Calculated properties

r2SCAN predicts that Ba2LaBiO6 in Pn-3 has a ΔHf of -2.59 eV/atom.

r2SCAN gives Pd₂O₃ in #10 (no spin) a ΔHf of -0.50 eV/atom.

r2SCAN predicts that Sc₃Sn in #59 has a ΔHf of -0.49 eV/atom.

r2SCAN+D3(BJ) gives Zn₂SnS₄ in #121 a ΔHf of -0.80 eV/atom.

LDA gives NiTeSe in Pmn21 a ΔHf of -0.27 eV/atom.

r2SCAN predicts that Ta₂Nb₅Pd₂ in #2 has a ΔHf of -0.14 eV/atom.

r2SCAN gives Sr₃Ga₂Ge₂ in #12 a ΔHf of -0.62 eV/atom.

r2SCAN predicts that YRh4ZnAl2 in P4/mmm has a ΔHf of -0.88 eV/atom.